ordered Rb₂.₅Na₀.₅Bi (P6₃/mmc) was studied in r2SCAN+rVV10, where its formation energy equals -0.44 eV/atom.

epsilon-tellurium tetraiodide was studied in vdW-DF-cx, where its formation energy equals -0.09 eV/atom. Experiment gives TeI4 (phase not stated) a formation enthalpy of -35.9 kJ/mol (298.15 K, heat of solution).

TaMoIr2Co4 (Cmmm) was studied in BEEF-vdW (remark: doubtful: it includes the strain energy of another functional's geometry), where its formation energy equals -0.20 eV/atom.

Within r2SCAN+rVV10, VPS₄ (P1̄) is found to have a formation energy of -0.65 eV/atom.

Ti₄OTe₉I₄ (C2/c) was studied in r2SCAN+rVV10, where its formation energy equals -0.89 eV/atom.

Mg₃PdPt₁₂ (P4/mmm) was studied in r2SCAN, where its formation energy equals -0.49 eV/atom.

Within r2SCAN+U, CsGdCoO3 (Cmcm) is found to have a formation energy of -2.32 eV/atom.

Within HSE06, BaFeSeO₆ (P312) is found to have a formation energy of -1.47 eV/atom.

Within r2SCAN, Ti6SnN3 (Cmcm) is found to have a formation energy of -1.34 eV/atom.

As₃P (P3̄m1) was studied in RPA@r2SCAN, where its formation energy equals 0.03 eV/atom.

sursassite Mn₂Al₃Si₃O₁₁(OH)₃ was studied in r2SCAN+rVV10, where its formation energy equals -2.65 eV/atom.

Within r2SCAN, ScBi₂ (P4/nmm) is found to have a formation energy of -0.36 eV/atom.

Eu₂ZnGe₂OS₆ (P4̄2₁m) was studied in PBE, where its formation energy equals -1.23 eV/atom.

Al3BN2Sb2 (Cm) was studied in rSCAN (remark: doubtful: it includes the strain energy of another functional's geometry), where its formation energy equals -0.32 eV/atom.

Within r2SCAN, K3Eu(AsO4)2 (P21/m) is found to have a formation energy of -2.10 eV/atom.

Within r2SCAN+SOC, K₂CdSiTe₄ (I4̄2m) (I4̄2m site ordering, fraction of unlike pairs = 33%) (remark: doubtful: it includes the strain energy of another functional's geometry) is found to have a formation energy of -0.67 eV/atom.